At the r²SCAN+rVV10 level, Fm-3m Rh(100) on P-3m1 HfSe2(0001) shows a shortest nearest-neighbour distance across the interface of 2.42 Å and an interface dipole potential step ΔV of 0.10 eV. According to DFT (r2SCAN), germanium arsenide [No. 194] has a shear modulus G of 18 GPa and an elastic modulus of 44 GPa. According to DFT (r2SCAN), ScTaIr2Sb2 [No. 31] has a highest longitudinal piezoelectric constant e of 0.40 C/m2, a maximum longitudinal piezoelectric strain constant of 2.4 pC/N, a maximum piezoelectric strain constant in shear of 4.0 pC/N, an abs(dh) of 0.3 pC/N, an effective g33 along the optimum direction of 12.5 mV m/N and a maximum k_t² of 0.3 %. According to DFT (r2SCAN), KLa5V2O13 [No. 12] has a principal component of the electric field gradient at the potassium site of 3.16 ×10²¹ V/m², a K-site field-gradient asymmetry parameter of 0.49, a magnitude of the K quadrupole coupling constant of 4.60 MHz and a highest pure quadrupole resonance frequency of potassium of 2.39 MHz. According to r²SCAN+rVV10, tin ditelluride [No. 61] has a normalized first moment of the occupied Te 5p projected density of states about EF of -3.60 eV. According to DFT (r2SCAN), Sr3Mg9Ag2 [No. 71] has a reflectance (λ = 450 nm) of 66 %, a reflectance (λ = 550 nm) of 74 %, a reflectance (λ = 633 nm) of 77 % and a reflectance (λ = 650 nm) of 77 %. According to HSE06+SOC, holes in HgCd3S4 [Pmn21] has a Seebeck coefficient (1e+18 cm⁻³ doping, 600 K) of 666 μV K⁻¹, a Seebeck coefficient (1e+19 cm⁻³ doping, 600 K) of 468 μV K⁻¹, a Seebeck coefficient (1e+20 cm⁻³ doping, 600 K) of 276 μV K⁻¹ and a Seebeck coefficient (1e+21 cm⁻³ doping, 600 K) of 111 μV K⁻¹. According to DFT (r2SCAN), In2SbP [No. 115] has a ρ of 5.251 g/cm3, a mean nearest-neighbour distance of 2.656 Å, a cell length a of 4.403 Å, a lattice constant c of 6.236 Å and an average P-site bond length (4 nearest neighbors) of 2.612 Å.